| Formula | Space group | Functional | Result | experiment |
|---|---|---|---|---|
| F5Mn2 | C2/m | r2SCAN+U | crystal density 3.28 g/cm^3; E_hull (compound itself excluded from the hull) 9 meV atom⁻¹ | F5Mn2 (phase not stated): density = 3.93 g/cm³ (powder, X-ray density from the cell, X-ray diffraction) |
| O4SnW | Cmcm | r2SCAN+U | crystal density 5.50 g/cm^3; E_hull (compound itself excluded from the hull) 164 meV atom⁻¹ | - |
| PdBrCl | P-1 | r2SCAN+rVV10 | crystal density 4.92 g/cm^3; E_hull (compound itself excluded from the hull) 38 meV atom⁻¹; cohesive energy per atom 2.93 eV/atom | - |
| AsKSr | P4/nmm | r2SCAN+rVV10 | crystal density 2.99 g/cm^3; E_hull (compound itself excluded from the hull) 60 meV atom⁻¹; cohesive energy per atom 2.93 eV/atom | - |
| UNi2B2C | I4/mmm | DFT-r2SCAN | crystal density 10.01 g/cm^3; E_hull (compound itself excluded from the hull) -19 meV atom⁻¹; cohesive energy per atom 6.23 eV/atom; D(EF) 0.79 per eV per atom | - |
| α-AlCl4Cu | - | DFT-r2SCAN | crystal density 2.61 g/cm^3; E_hull (compound itself excluded from the hull) -22 meV atom⁻¹; cohesive energy per atom 3.51 eV/atom | - |
| BiKLi2 | P63/mmc | r2SCAN+rVV10 | crystal density 3.68 g/cm^3; E_hull (compound itself excluded from the hull) 27 meV atom⁻¹; cohesive energy per atom 2.25 eV/atom | - |
| C2ScU | R-3m | DFT-r2SCAN | crystal density 8.81 g/cm^3; E_hull (compound itself excluded from the hull) 14 meV atom⁻¹; cohesive energy per atom 6.66 eV/atom; D(EF) 0.36 per eV per atom | - |